B3PW91 run on CdInAsS (R3m), +1.5% uniaxial strain along [0001], other dimensions held finished: computed bandgap = 0.97 eV
hybrid DFT (HSE06) run on SnTe2 (tin ditelluride) (Ibam, no. 72) finished: computed bandgap = 0.56 eV
hybrid DFT (HSE06) run on Cu2MgSnTe4 (P-42m, no. 111) finished: computed bandgap = 0.00 eV
hybrid DFT (HSE06) run on Ca5(PO4)3 (P63/m, no. 176) finished: computed bandgap = 0.00 eV